Calculated properties

formula	space group	case	method	formation energy [eV per atom]	lab value
KNO	P21/c	-	r2SCANh	-0.83	-
TeO2	Pmc21	-	r2SCAN+rVV10	-1.08	TeO2 (P41212): formation enthalpy = -77.69 kcal/mol (298 K)
YMnAl	Amm2	-	DFT-r2SCAN	-0.32	-
LiYTl2	Fm-3m	-	DFT-r2SCAN	-0.39	-
BaPO3	P321	-	DFT-r2SCAN	-2.93	-
L10 AuAg	-	-	PW91	-0.06	Ag0.5Au0.5 (alloy, Fm-3m): formation enthalpy = -0.95 kcal/mol (solid solution)
AlGaTeSe	-	atomically thin sheet	PET-OMAD-S (machine-learned potential)	-0.44	-
K2CrHCl4	P4/mmm	-	r2SCAN+U	-1.59	-
antiperovskite Sc3AlC	-	-	DFT (LDA)	-0.64	-
Ta3WO8	C2/m	-	DFT-PBE	-2.43	-
Sr2MnCd2As2O2	I4/mmm	-	DFT-r2SCAN	-1.50	-
NbO2F	Cc	-	r2SCAN+rVV10	-3.09	-
LuYO2Cl2	Pmmn	-	DFT-r2SCAN	-3.34	-
KBaLaI6	P-31c	-	DFT-r2SCAN	-1.82	-
Ti2HfC3	I4/mmm	-	DFT-r2SCAN	-1.02	-
SbSeBr	F-43m	-	r2SCAN+rVV10	-0.45	-
AgCu2Al	P-6m2	-	r2SCAN+D3(BJ)-ATM	0.25	-
ordered Ge0.5Si0.5O2	C2	-	DFT-PBE	-2.13	-
LuCoH3	Cmcm	-	DFT-r2SCAN	-0.53	-
BaYCuCoO5	P4/mmm	-	r2SCAN+rVV10	-2.31	-
Tl2PbSnF6	P1	-	r2SCAN+rVV10	-2.26	-
Ti4O2N3F3	P1	-	r2SCAN+D4	-2.74	-
AgScS2	Fd-3m	-	DFT-HSE06	-1.37	-
Ni3RhH4	Pm-3m	-	DFT-r2SCAN	0.01	-